LaInIrO6 [P-31c] / r2SCAN / largest sphere-integrated spin magnetisation: 1.13 Bohr magnetons
Ti2VPd [Ama2] / r2SCAN / largest sphere-integrated spin magnetisation: 1.50 Bohr magnetons / energy by which the best altermagnetic configuration is favored over the best non-altermagnetic one: -40 meV per magnetic atom
CsCrSn2Br8 [P-1, no. 2] / r2SCAN+U+rVV10 / largest sphere-integrated spin magnetisation: 2.90 Bohr magnetons
ScV2Ga4 [I4/mmm, no. 139] / r2SCAN / largest sphere-integrated spin magnetisation: 1.57 Bohr magnetons